Task: estimate the r2SCAN meta-GGA result for Rh2NiAg3 (C2/m).
Answer: volume of the conventional unit cell (Z = 2) 180.5 Å³

Q: What does r2SCAN+rVV10 give for Ba2GaGeN (P21/m)?
A: The volume of the conventional unit cell is 265.8 Å³ and the number of formula units Z is 2.

Q: What does B3LYP give for gadolinium hexaboride (Pm-3m)?
A: The volume of the conventional unit cell is 69.51 Å³, the number of formula units Z is 1 and the volume per atom is 9.930 Å³.

Task: estimate the DFT (PBEsol) result for pyrite-type palladium diantimonide.
Answer: volume of the conventional unit cell (Z = 4) 269.8 Å³

Task: estimate the r2SCAN+D3 result for Na7Co2O6 (C2/c).
Answer: volume of the conventional unit cell (Z = 4) 823.2 Å³

Q: What does DFT (PBEsol) give for Ca2CdAs2 (Cmc21)?
A: The volume of the conventional unit cell (20 atoms) is 492.0 Å³.

Task: estimate the HSE06 hybrid DFT result for MgHf2In (P4/mmm).
Answer: volume of the conventional unit cell (Z = 1) 85.68 Å³

Q: What does r2SCAN meta-GGA give for yttrium oxyselenide (P-3m1)?
A: The volume of the conventional unit cell (Z = 1) is 86.60 Å³.

Q: What does r2SCAN meta-GGA give for Ba2P (Fd-3m)?
A: The volume of the conventional unit cell (Z = 16) is 2402 Å³ and the volume per atom is 50.04 Å³.

Q: What does r2SCAN+rVV10 give for KTaN2 (P4/nmm)?
A: The volume of the conventional unit cell is 133.9 Å³, the number of atoms in the cell is 8 and the volume per atom is 16.74 Å³.

Task: estimate the DFT-LDA result for Au2Cu (I4/mmm).
Answer: volume of the conventional unit cell (6 atoms) 88.80 Å³ and volume per atom 14.80 Å³

Q: What does DFT (PBEsol) give for Ru2IrNiAl4 (R-3m)?
A: The volume of the conventional unit cell (hexagonal axes) is 309.5 Å³ and the number of formula units Z is 3.

Task: estimate the PET-OMat-S (machine-learned potential) result for Al2Ir (P4/mmm).
Answer: volume of the conventional unit cell (3 atoms) 51.99 Å³ and volume per atom 17.33 Å³

Task: estimate the DFT (PBEsol) result for Mn2SSe (P3m1) (remark: not the ground state).
Answer: volume of the conventional unit cell 91.66 Å³, number of formula units Z 1 and volume per atom 22.92 Å³

Q: What does HSE06 hybrid DFT give for SrBi2O6 (P-31m)?
A: The volume of the conventional unit cell (Z = 1) is 143.4 Å³ and the volume per atom is 15.93 Å³.

Task: estimate the HSE06+D3(BJ) result for GeBiSe3 (R-3).
Answer: volume of the conventional unit cell (hexagonal axes) 785.5 Å³, number of atoms in the cell 30 and volume per atom 26.18 Å³

Q: What does DFT (PBE) give for NiAs-type MoN (P63/mmc)?
A: The volume of the conventional unit cell (Z = 2) is 40.66 Å³ and the volume per atom is 10.16 Å³.

Q: What does DFT (PBEsol) give for CsRbSiH6 (F-43m)?
A: The volume of the conventional unit cell is 550.5 Å³ and the number of formula units Z is 4.

Q: What does PET-OMat-S (machine-learned potential) give for RuIrGeSi (P21)?
A: The volume of the conventional unit cell is 115.7 Å³, the number of formula units Z is 2 and the volume per atom is 14.46 Å³.

Q: What does DFT (PBE) give for TaNbCo3Ga (P-6m2)?
A: The volume of the conventional unit cell (12 atoms) is 159.9 Å³.

Q: What does r2SCAN+rVV10 give for C15H14FeO4 (Cc)?
A: The volume of the conventional unit cell is 1209 Å³, the number of formula units Z is 4 and the volume per atom is 8.890 Å³.

Task: estimate the r2SCAN+rVV10 result for B1 zirconium carbide.
Answer: volume of the conventional unit cell (8 atoms) 104.0 Å³ and volume per atom 13.00 Å³

Q: What does SOGGA give for CaSc2Ir3 (P4/mmm)?
A: The volume of the conventional unit cell is 101.9 Å³, the number of formula units Z is 1 and the volume per atom is 16.99 Å³.

Q: What does r2SCAN meta-GGA give for Cu2HfSSe2 (C2/m)?
A: The volume of the conventional unit cell (Z = 4) is 483.6 Å³.

Q: What does r2SCAN+rVV10 give for Mo8Cr (I4/mmm)?
A: The volume of the conventional unit cell is 272.9 Å³, the number of atoms in the cell is 18 and the volume per atom is 15.16 Å³.

Task: estimate the DFT-LDA result for Ga4AlP2Sb3 (R3m).
Answer: volume of the conventional unit cell (hexagonal axes, 30 atoms) 738.6 Å³ and volume per atom 24.62 Å³

Q: What does DFT-LDA give for ScInSe2 (R-3m)?
A: The volume of the conventional unit cell (hexagonal axes, Z = 3) is 282.1 Å³.

Task: estimate the DFT (PBEsol) result for CaPt2P4 (I4/mmm).
Answer: volume of the conventional unit cell 260.2 Å³ and number of formula units Z 2

Task: estimate the SevenNet-0 (machine-learned potential) result for CoPdNi2 (P-6m2).
Answer: volume of the conventional unit cell (4 atoms) 48.67 Å³ and volume per atom 12.17 Å³

Q: What does AM05 give for SnGeP2 (I-42d)?
A: The volume of the conventional unit cell is 355.2 Å³, the number of formula units Z is 4 and the volume per atom is 22.20 Å³.

Task: estimate the r2SCAN meta-GGA result for Zr3Nb6Ge2C7 (R-3m).
Answer: volume of the conventional unit cell (hexagonal axes, 54 atoms) 712.8 Å³ and volume per atom 13.20 Å³

Task: estimate the r2SCAN meta-GGA result for InGa5Al2O12 (P1) (remark: doubtful: the cell isn't fully relaxed).
Answer: volume of the conventional unit cell 200.1 Å³, number of formula units Z 1 and volume per atom 10.00 Å³